First-principles data

monoclinic Sn2Ta2O7 (space group Cc, No. 9) by r²SCAN -> crystallographic density Dx 7.71 g/cc, cohesive energy of the solid 6.26 eV atom⁻¹ [lab value: Sn2Ta2O7 (sukulaite, Fd-3m): density = 8.33 g/cm³ (synthetic)]
tetragonal Li2PbSiS4 (space group I-42m, No. 121) by r²SCAN -> net magnetization 0.00 Bohr magnetons per atom
rhombohedral cesium hexafluorobismuthate (space group R-3, No. 148) by HSE -> calculated direct band gap 5.70 eV, crystallographic density Dx 4.60 g/cc
rhombohedral CsTaB6O12(0001) (space group R-3, No. 148) by r²SCAN+rVV10 -> surface energy γ 0.43 J m⁻²
sphalerite (zinc sulphide), (001) biaxial strain, ε = -1% by Stillinger-Weber (force field) -> strain energy per atom 1.157 meV/atom, mean in-plane stress σ∥ (positive = tensile) -0.983 GPa
hexagonal SrIr3B2 (space group P6/mmm, No. 191) by PBEsol, quasi-harmonic to first order -> direction-averaged linear CTE at 300 K from PBEsol 7.4 ppm/K, average linear thermal expansion coefficient from 300 to 1000 K calculated with PBEsol 8.3 ppm/K, PBEsol Grüneisen parameter γ at 300 K 1.98, PBEsol thermal pressure coefficient at 300 K 5.15 MPa/K
tetragonal Sr2SiP4 (space group I-42d, No. 122) by r²SCAN -> hole effective mass in the heaviest direction 2.675 mₑ, energy separation between the highest and second-highest valence bands at the VBM k-point 0.58 eV, conduction-band complexity factor 5.0
B2 rhodium aluminide by LDA -> incompressibility 227 GPa
hexagonal caesium bismuthide (space group P6_3/mmc, No. 194) by GGA-PBE -> net magnetization 0.00 Bohr magnetons per atom
orthorhombic LiSbF2Br2 (space group Pmn2_1, No. 31) by PBE+D3(BJ) -> hole effective mass mh* harmonically averaged over directions 1.372 mₑ
monoclinic germanium phosphide by r²SCAN+rVV10 -> crystallographic density Dx 4.02 g/cc, formation energy ΔEcp relative to the most competing phases -13 meV/atom, cohesive energy of the solid 3.82 eV atom⁻¹ [lab value: GeP (tetragonal high-pressure phase (distorted NaCl), quenched, I4mm): density = 4.9 g/cm³ (X-ray density)]
monoclinic CaHgBr4 (space group C2/m, No. 12) by HSE -> calculated direct band gap 3.04 eV
U3Ir4Ge4 (space group Cm) by r²SCAN -> net magnetization 0.03 Bohr magnetons per atom
triclinic KMo2S4 (space group P-1, No. 2) by r²SCAN+rVV10 -> crystallographic density Dx 3.96 g/cc, cohesive energy of the solid 4.68 eV atom⁻¹
hexagonal TiNbN2 (space group P-6m2, No. 187) by GGA-PBEsol -> volume 10.1 Å³ per atom
hexagonal EuAuP (space group P6_3/mmc, No. 194) by r²SCAN -> incompressibility 77 GPa